First-principles data

## NaLiO2 in P63/mmc, no. 194
GGA-PBEsol results
direction-averaged hole mass m_h (harmonic mean): 1.411 m_0
Hill-averaged shear modulus G_H: 40.59 GPa
Hill-averaged Young's modulus: 100.4 GPa
C11: 127.3 GPa
C12: 38.29 GPa

## LiAlSiGeO6 in P2, no. 3, under biaxial strain of -0.5% in the (010) plane
GGA-PBEsol results
direction-averaged hole mass m_h (harmonic mean): 2.457 m_0
strain energy per atom: 0.248 meV per atom
average of the two in-plane principal stresses (tension taken as positive): -0.548 GPa